Calculated properties

According to HISS, AlCo (space group Pnma) has a cell volume of 90.79 Å³ and a number of atoms in the cell of 8. According to DFT-r2SCAN, ScTi2Ga4 (space group I4/mmm) has a cell volume of 235.3 Å³ and a number of formula units Z of 2. At the r2SCAN+rVV10 level, KRhS2 (space group R-3m) shows a cell volume (hexagonal axes) of 235.8 Å³ and a number of formula units Z of 3. At the MACE-MPA-0 (machine-learned potential) level, AlScIn2N4 (space group Cmmm) shows a cell volume of 184.3 Å³ and a number of atoms in the cell of 16. At the DFT-r2SCAN level, ZrSiS (space group P4/nmm) shows a cell volume (Z = 2) of 102.6 Å³. At the SevenNet-0 (machine-learned potential) level, VFe5C2 (space group P2_1) shows a cell volume (Z = 2) of 155.2 Å³ and a volume per atom of 9.699 Å³. According to DFT-r2SCAN, KPb2F5 (space group Imm2) has a cell volume of 317.3 Å³, a number of formula units Z of 2 and a volume per atom of 19.83 Å³. According to DFT-PBE, Li4H3O3Br (space group P2_1/m) has a cell volume (Z = 2) of 272.2 Å³.